{"formula": "I-42d AgGaS2(103) on I-42d AgAlS2(103), fit 4", "xc": "r2SCAN+rVV10 with HSE06 band edges", "remark": "not checked against measurements", "valence band offset E_v(AgGaS2) − E_v(AgAlS2) [eV]": 0.32, "conduction band offset E_c(AgGaS2) − E_c(AgAlS2) [eV]": -0.60}
{"formula": "BaCu2O2(001) grown on CaAl4O7(100)", "xc": "r2SCAN+rVV10 with HSE06 band edges", "valence band offset E_v(BaCu2O2) − E_v(CaAl4O7) [eV]": 2.10, "conduction band offset E_c(BaCu2O2) − E_c(CaAl4O7) [eV]": -1.19}
{"formula": "PbS(110) grown on YAlO3(100)", "xc": "r2SCAN+rVV10 with HSE06 band edges", "valence band offset E_v(PbS) − E_v(YAlO3) [eV]": 3.23}
{"formula": "ZnCN2(110) grown on ZnSe(110)", "xc": "r2SCAN+rVV10 with HSE06 band edges", "valence band offset E_v(ZnCN2) − E_v(ZnSe) [eV]": -1.03, "conduction band offset E_c(ZnCN2) − E_c(ZnSe) [eV]": 1.55}
{"formula": "rhombohedral Al2O3(01-12) grown on MgSb2O6(101)", "xc": "r2SCAN+rVV10 with HSE06 band edges", "valence band offset E_v(Al2O3) − E_v(MgSb2O6) [eV]": -0.32, "conduction band offset E_c(Al2O3) − E_c(MgSb2O6) [eV]": 4.60}
{"formula": "Ba2CaWO6(112) grown on AlSb(110)", "xc": "r2SCAN+rVV10 with HSE06 band edges", "valence band offset E_v(Ba2CaWO6) − E_v(AlSb) [eV]": -3.13, "conduction band offset E_c(Ba2CaWO6) − E_c(AlSb) [eV]": -0.44}
{"formula": "HfS2(0001) grown on CaCrO4(100)", "xc": "r2SCAN+rVV10 with HSE06 band edges", "valence band offset E_v(HfS2) − E_v(CaCrO4) [eV]": 1.56, "conduction band offset E_c(HfS2) − E_c(CaCrO4) [eV]": -0.156}
{"formula": "CaCrO4(110) grown on ZnO(10-10)", "xc": "r2SCAN+rVV10 with HSE06 band edges", "valence band offset E_v(CaCrO4) − E_v(ZnO) [eV]": -1.43, "conduction band offset E_c(CaCrO4) − E_c(ZnO) [eV]": -0.39}
{"formula": "I4/mmm Ba4Sb2O(001) on I4/mmm CaO2(001)", "xc": "r2SCAN+rVV10 with HSE06 band edges", "valence band offset E_v(Ba4Sb2O) − E_v(CaO2) [eV]": 3.41}
{"formula": "CuGaO2(11-20) grown on MoSe2(0001)", "xc": "r2SCAN+rVV10 with HSE06 band edges", "valence band offset E_v(CuGaO2) − E_v(MoSe2) [eV]": 0.0322, "conduction band offset E_c(CuGaO2) − E_c(MoSe2) [eV]": 1.07}
{"formula": "SiO2(001) (P4_12_12) grown on Sr4As2O(001)", "xc": "r2SCAN+rVV10 with HSE06 band edges", "valence band offset E_v(SiO2) − E_v(Sr4As2O) [eV]": -5.49, "conduction band offset E_c(SiO2) − E_c(Sr4As2O) [eV]": 0.315}
{"formula": "cubic CdSe(100) grown on GaSb(100), lattice match 2", "xc": "r2SCAN+rVV10 with HSE06 band edges", "valence band offset E_v(CdSe) − E_v(GaSb) [eV]": -1.14, "conduction band offset E_c(CdSe) − E_c(GaSb) [eV]": -0.362}